{"formula": "CsScS2O8", "sg": "P-3m1", "xc": "DFT-r2SCAN", "unit cell volume (12 atoms) [Å³]": 205.6}
{"formula": "Mg3MnO4", "sg": "Pm-3m", "xc": "DFT-HSE06", "unit cell volume [Å³]": 77.93, "number of atoms in the cell": 8, "volume per atom [Å³]": 9.741}
{"formula": "CuYSe2", "sg": "P3m1", "xc": "DFT-r2SCAN", "unit cell volume [Å³]": 92.38, "number of formula units Z": 1, "volume per atom [Å³]": 23.10}
{"formula": "Co3Si2Ge", "sg": "P-3m1", "xc": "PET-OMat-S (machine-learned potential)", "unit cell volume [Å³]": 68.41, "number of formula units Z": 1}
{"formula": "ScGeSbTe4", "sg": "R3m", "xc": "r2SCAN+rVV10", "unit cell volume (hexagonal axes) [Å³]": 634.4, "number of formula units Z": 3, "volume per atom [Å³]": 30.21}
{"formula": "Hf2YbSrO6", "sg": "Pmn2_1", "xc": "DFT-r2SCAN", "unit cell volume (Z = 2) [Å³]": 263.8}
{"formula": "SnRhCo2Y2", "sg": "C2/m", "xc": "DFT-PBEsol", "unit cell volume (Z = 2) [Å³]": 207.2, "volume per atom [Å³]": 17.27}
{"formula": "Ni3PdTi3P4", "sg": "Pm", "xc": "DFT-r2SCAN", "unit cell volume (Z = 1) [Å³]": 150.0}